Calculated properties

H vacancy in MgMoO4·H2O (P-1) (site 2i at 0.42 0.91 0.81) was studied in r²SCAN with HSE06 band edges, where its ε(2+/+) − E_v equals 0.66 eV, its E_c − ε(2+/+) equals 5.04 eV, its ε(+/0) − E_v equals 1.75 eV, its E_c − ε(+/0) equals 3.94 eV, its ε(0/−) − E_v equals 2.28 eV and its E_c − ε(0/−) equals 3.41 eV. Within r²SCAN+rVV10, K2ScCrSe4 (P2/m) is found to have an occupied Se 4p band centre relative to the VBM of -2.20 eV. Within HSE06, LaAgTe2 (P2/m) is found to have a calculated E_g^dir of 1.82 eV, a calculated E_g (with SOC) of 1.19 eV and a calculated minimum direct band gap with spin-orbit coupling of 1.64 eV. ordered W0.625Mo0.375 (P4/mmm) was studied in r²SCAN, where its Fermi-level density of states g(E_F) in the presence of SOC equals 0.44 per eV per atom. Cs3AlBi2 (Immm) was studied in r²SCAN+rVV10, where its net spin moment equals 0.0 μ_B/atom. Ca3LaMn4O12 (Pm) was studied in r²SCAN+U, where its La 5d orbital occupancy per atom equals 1.2, its occupied La 5d band centre relative to E_F equals -3.92 eV, its La 4f orbital occupancy per atom equals 0.2, its occupied La 4f band centre relative to E_F equals -2.86 eV, its Mn 3d orbital occupancy per atom equals 4.8 and its occupied Mn 3d band centre relative to E_F equals -4.74 eV. Within r²SCAN, ordered Hf0.25Zr0.75Sb0.5As0.5 (P3m1) is found to have a cell volume per atom of 22 Å^3/atom. Within HSEsol, the (11-20) face of ε-ditungsten carbide (t_film = 5.2 Å) is found to have a calculated band-gap energy of 0.0 eV. When bulk W2C (hexagonal) is measured, the band gap is 0 eV (a metal, no gap). Within r²SCAN, Cs2NaAuF6 (I4/mmm) is found to have a K_0 of 31 GPa. Ti3W13 (R-3m) was studied in r²SCAN, where its net spin moment equals 0.0 μ_B/atom. Sm2CrMoO8 (I-4m2) (+3% uniaxial deformation along [001]) was studied in MACE-MPA-0 (machine-learned potential), where its cell volume per atom equals 15 Å^3/atom. MgCo3Ru3P4 (P-6m2) was studied in r²SCAN, where its absolute value of the nuclear quadrupole coupling constant of cobalt equals 34.6 MHz, its maximum cobalt nuclear quadrupole resonance (NQR) frequency equals 7.10 MHz, its V_zz at the Ru nucleus equals 7.06 ×10²¹ V/m², its EFG asymmetry (Ru) equals 0.61, its absolute value of the nuclear quadrupole coupling constant of ruthenium equals 78.5 MHz and its maximum ruthenium nuclear quadrupole resonance (NQR) frequency equals 22.1 MHz.